formula & symmetry & case & functional & result \\
\hline
benitoite-type KCaP$_3$O$_9$ & - & electron carriers & HSE06 + spin-orbit coupling & Seebeck coefficient (1e+18 cm⁻³ doping, 900 K) -557 μV K⁻¹; Seebeck coefficient (1e+19 cm⁻³ doping, 900 K) -360 μV K⁻¹; Seebeck coefficient (1e+20 cm⁻³ doping, 900 K) -176 μV K⁻¹ \\
Tl$_3$VSe$_4$ & I$\bar{4}$3m, cubic & biaxially strained by +1.5% in the (111) plane & HSE06 & computed E$_g$ (direct) 2.352 eV \\
Sr2Pt4Al5 & Fmmm & - & r2SCAN & imaginary dielectric function ε$_2$ (interband only) at 3 eV 11; imaginary dielectric function ε$_2$ (interband only) at 5 eV 4.4 \\
Cs4AuSe & I41/amd & - & r2SCAN & avg. Bader charge (Cs) 0.67 e; avg. Bader charge (Au) -1.16 e; avg. Bader charge (Se) -1.51 e \\